First-principles data

Calculations on C$_{4}$H$_{4}$N$_{6}$S$_{2}$ (C2/c, No. 15) with r²SCAN+D3(BJ) yield a unit-cell volume of 729.8 Å³, a number of atoms in the cell of 64 and a volume per atom of 11.40 Å³. With PBE, we obtain for PbVSe$_{3}$ (lead vanadium selenide) (P6$_{3}$/mmc, No. 194) a unit-cell volume (Z = 2) of 234.2 Å³. Calculations on K$_{3}$NaHf$_{2}$Te$_{6}$ (potassium sodium hafnium telluride) (C2/m, No. 12) with r²SCAN+rVV10 yield a unit-cell volume (24 atoms) of 789.1 Å³. Calculations on SnMo$_{6}$Se$_{8}$ (tin molybdenum selenide) (R-3, No. 148) with r²SCAN yield a unit-cell volume (hexagonal axes) of 958.5 Å³ and a number of formula units Z of 3.